compound, symmetry, theory, bulk modulus B_0 [GPa]
hexagonal germanium(II) iodide, P6₃mc, r²SCAN+rVV10, 18